Compound	Space group	Theory	Unit cell volume (hexagonal axes, 24 atoms) [Å³]	Volume per atom [Å³]
YBr3 (yttrium bromide)	R-3	HSE06+D3	792.7	33.03